DFT results

compound  symmetry  case  method  remark  result
RhFeAs6  #12  -  DFT-r2SCAN  -  formation energy from the elements -0.29 eV atom⁻¹
In2AuCoSb2  R-3m  (11-20) surface, 4.4 Å film  DFT-PBEsol  -  surface energy 0.75 J m-2
C11H9N5O  #4  -  r²SCAN+rVV10 shifted to the HSE06 gap  -  refractive index at 589 nm for light polarized at 25° to a 1.73; real part of the refractive index for E ∥ b at 589 nm 1.89; refractive index (589 nm, 37° from c) 1.96
MgAu4Zn2  I4/mmm  -  DFT-r2SCAN  -  formation energy from the elements -0.27 eV atom⁻¹
NiCoAs(110) surface  #216  thickness t = 7.6 Å  HSE03  -  calculated energy gap 0.00 eV
In6HgTe4(11-2) surface  #2  -  r²SCAN+rVV10  -  surface energy 0.37 J m-2
Al2Au2Eu  #129  -  DFT-r2SCAN  -  Eu 5d orbital occupancy per atom 1.8; EF-referenced center of mass of the occupied Eu 5d partial DOS -2.85 eV; Eu 4f orbital occupancy per atom 6.8; EF-referenced center of mass of the occupied Eu 4f partial DOS -0.31 eV; Au 5d orbital occupancy per atom 9.6; EF-referenced center of mass of the occupied Au 5d partial DOS -5.39 eV
NbSe2Br2  C2/m  -  HSE06 with spin–orbit coupling  -  ni at 900 K 1.4e+16 cm⁻³
C38H22  #14  under 0.5 GPa  rVV10  without LO-TO splitting  top zone-centre optical mode 3144 cm^-1
Pd5Sr2P2  #123  -  DFT-r2SCAN  -  bare intraband plasma frequency ħω_p 3.25 eV; lowest bare plasma energy over all polarisations 3.18 eV; lowest plasmon excitation energy 12.75 eV; −ε′/ε″ (633 nm) 0.00; total solar absorptance of an opaque surface 44 %; luminous transmittance of a 10 nm thick film 28 %
ScGa7N8  Cm  (001) surface, ending in ScGaN2 over Ga2N2, from the bulk band edges  DFT-r2SCAN  -  conduction band minimum below the vacuum level 1.84 eV
Ga3Ru4Fe  #139  -  DFT-r2SCAN  -  bulk modulus 231 GPa